| Compound | Symmetry | Functional | Remark | Result |
|---|---|---|---|---|
| Sc$_{2}$MgMn | P4/mmm, #123 | DFT-r2SCAN | - | d$_{NN}$(Sc–Mn) 2.92 angstrom; d$_{NN}$(Sc–Mg) 3.15 angstrom |
| MgFe$_{2}$F$_{6}$ | Pnnm, #58 | r2SCAN+U | - | V$_{zz}$(Mg) 0.74 ×10²¹ V/m²; quadrupole asymmetry parameter for magnesium 0.93; magnitude of C$_{Q}$(Mg) 3.54 MHz; highest pure quadrupole resonance frequency of magnesium 0.946 MHz; V$_{zz}$(Fe) 19.3 ×10²¹ V/m²; quadrupole asymmetry parameter for iron 0.17 |
| Y$_{3}$Cu$_{2}$Ga(01$\bar{1}$3) | P$\bar{3}$m1, #164 | DFT-r2SCAN | - | electron work function 3.30 eV |
| HfSi contact on Si (110), with interfacial P | - | r2SCAN with HSE06 band edges | this method failed its lab check | electron Schottky barrier 0.25 eV; hole Schottky barrier 0.86 eV |